Q: What does DFT (PBEsol) give for MnSn2 (I4/mcm) (remark: other calculations of this phase find no net moment)?
A: The total spin moment is 1.98 μB/formula unit.

Task: estimate the r2SCAN meta-GGA result for Ta$_{3}$Ru$_{4}$ (#148).
Answer: total magnetic moment 0.00 μB per formula unit

Q: What does r2SCAN meta-GGA give for AuAlGeSe$_{4}$ (#82)?
A: The net magnetic moment is 0.00 μB/formula unit.

Task: estimate the rev-vdW-DF2 result for TiSe$_{2}$ (#167).
Answer: total magnetic moment 0.00 μB per formula unit

Q: What does DFT (PBEsol) give for Fe$_{5}$Ni (#123) (remark: not the ground state)?
A: The magnetic moment is 12.15 μB/formula unit.

Task: estimate the HSE06+D3 result for BSCl (P63mc).
Answer: magnetic moment per formula unit 0.00 μB

Q: What does r2SCAN meta-GGA give for MoMn$_{3}$Al$_{2}$Ge$_{2}$ (#115)?
A: The total magnetic moment is 2.22 μB/formula unit.

Q: What does r2SCAN meta-GGA give for La$_{4}$FeAg (#15)?
A: The magnetic moment per formula unit is 0.88 μB.

Q: What does r2SCAN+rVV10 give for Ge$_{5}$As$_{2}$Te$_{8}$ (#164)?
A: The magnetic moment is 0.00 μB/formula unit.

Task: estimate the r2SCAN meta-GGA result for Zr5Cr (Cmmm) (remark: another spin order may be lower).
Answer: total magnetic moment 1.80 μB/formula unit

Q: What does PBEsol+U+SOC give for DyNi2Si2 (I4/mmm) (remark: other calculations of this phase find no net moment)?
A: The total spin moment per formula unit is 5.04 μB.

Task: estimate the DFT (PBEsol) result for K$_{2}$MnI$_{2}$Cl$_{4}$ (#139) (remark: another spin order may be lower).
Answer: total magnetic moment 3.00 μB/formula unit

Q: What does r2SCAN+rVV10 give for SrNiPt$_{3}$S$_{5}$O$_{3}$ (#8) (remark: another spin order may be lower)?
A: The net magnetic moment per f.u. is 2.00 μB.

Q: What does r2SCAN+rVV10 give for Ba$_{4}$As$_{2}$O (#107)?
A: The magnetic moment is 0.00 μB per formula unit.

Q: What does DFT (PBEsol) give for MnFe$_{2}$PtNi$_{4}$ (#123) (remark: another spin order may be lower)?
A: The net magnetic moment is 10.85 μB/formula unit.

Task: estimate the r2SCAN meta-GGA result for TlPbIn$_{6}$O$_{12}$ (#148).
Answer: magnetic moment 0.00 μB/formula unit

Q: What does HSE06 hybrid DFT give for TlV$_{3}$O$_{8}$ (#11)?
A: The magnetic moment is 0.00 μB per formula unit.

Q: What does r2SCANh give for Ge4TeSe3 (R3m)?
A: The magnetic moment per formula unit is 0.00 μB.

Task: estimate the r2SCAN+rVV10 result for elpasolite-type (NH$_{4}$)$_{2}$NaGaF$_{6}$.
Answer: total spin moment 0.00 μB per formula unit

Q: What does r2SCAN meta-GGA give for KAu (#221)?
A: The magnetic moment per formula unit is 0.00 μB.

Task: estimate the LDA+SOC result for Ni2AuCu (Cmmm).
Answer: total spin moment 0.40 μB per formula unit

Task: estimate the r2SCAN+rVV10 result for LuBiCl6 (Amm2).
Answer: magnetic moment 0.00 μB/formula unit

Q: What does vdW-DF-cx give for Ruddlesden–Popper K$_{2}$NiF$_{4}$ (remark: other calculations of this phase find no net moment)?
A: The total magnetic moment per formula unit is 2.00 μB.

Q: What does PBEsol+U give for GdCo$_{2}$Si$_{2}$ (#139)?
A: The total magnetic moment is 0.00 μB per formula unit.